DFT results

CuTaF6 [I4/m]
functional: DFT-r2SCAN
magnetic moment: 0.00 μB/formula unit

Rb2Mn5S6 [F222]
functional: DFT-PBE
magnetic moment: 5.00 μB/formula unit

NiPd [No. 166]
functional: vdW-DF
magnetic moment: 0.98 μB/formula unit

PbIn16Ge7Te32 [I-4]
functional: HSEsol
magnetic moment: 0.00 μB/formula unit

Hf2VTiO8 [No. 115]
functional: DFT-PBE
remark: another spin order may be lower
total spin moment per formula unit: 1.00 μB

LaMnGa2 [No. 123]
functional: DFT-PBE
remark: another spin order may be lower
net moment: 3.07 μB/formula unit

Ti6CN5 [No. 155]
functional: AM05
remark: another spin order may be lower
total magnetic moment per formula unit: 1.32 μB

RbScHf2O6 [P-3m1]
functional: r2SCAN+rVV10
magnetic moment: 0.00 μB per formula unit

Co2B (dicobalt boride) [No. 140]
functional: r2SCAN+rVV10
M_tot per f.u.: 2.66 μB

O3-lithium chromite
functional: DFT-r2SCAN
M_tot: 0.00 μB per formula unit

CsBi3O4I2 [No. 38]
functional: DFT-HSE06
total magnetic moment: 0.00 μB per formula unit

Pd5Mn [No. 65]
functional: DFT-PBEsol
net moment: 4.87 μB/formula unit

RbV3O8 [No. 11]
functional: r2SCAN+rVV10
magnetic moment per formula unit: 0.00 μB

RbTe2O6 [No. 166]
functional: DFT-r2SCAN
M_tot: 0.00 μB per formula unit

Hg3Mo8Se16 [P-3m1]
functional: r2SCAN+rVV10
total magnetic moment: 0.00 μB per formula unit

Mn2HgPb [No. 123]
functional: DFT-PBEsol
remark: not the ground state
net magnetic moment: 7.83 μB per formula unit

Pt2Ni3 [No. 6]
functional: HISS
M_tot: 3.95 μB per formula unit

CsInH4 [No. 62]
functional: DFT-r2SCAN
magnetic moment: 0.00 μB/formula unit

CuZnHgBO4 [No. 82]
functional: DFT-r2SCAN
magnetic moment per formula unit: 0.13 μB

CuAu-ordered copper aluminum selenide
functional: HSE06+D3
magnetic moment per formula unit: 0.00 μB

Mg2GeS3 [No. 164]
functional: DFT-r2SCAN
magnetic moment: 0.00 μB per formula unit

Y3Mg3Co4 [No. 65]
functional: DFT-r2SCAN
net moment: 6.38 μB/formula unit

NiPd4Al [No. 65]
functional: DFT-r2SCAN
total spin moment: 0.00 μB per formula unit

LiCr5S8 [No. 12]
functional: DFT-r2SCAN
M_tot per f.u.: 0.00 μB

Ta3Ga2B4 [Immm]
functional: DFT-r2SCAN
magnetic moment: 0.00 μB/formula unit

Cs2MnF4 (cesium tetrafluoromanganate(II)) [No. 139]
functional: DFT-r2SCAN
magnetic moment: 0.00 μB/formula unit

Ag2InAlO4 [C2/m]
functional: DFT-r2SCAN
net magnetic moment: 0.00 μB/formula unit

Rb2ZnO2 [No. 63]
functional: DFT-r2SCAN
magnetic moment: 0.00 μB per formula unit

V3W5Cu2 [No. 99]
functional: DFT-r2SCAN
total spin moment: 0.02 μB/formula unit

MnCoB2 [No. 38]
functional: DFT (LDA)
magnetic moment: 1.33 μB/formula unit

CrTaO4 (chromium(III) tantalate) [No. 10]
functional: r2SCAN+U
remark: the magnetic order is undecided
net magnetic moment: 1.5 μB per formula unit

Ca4Pd7As6 [No. 229]
functional: DFT-r2SCAN
total magnetic moment: 0.00 μB/formula unit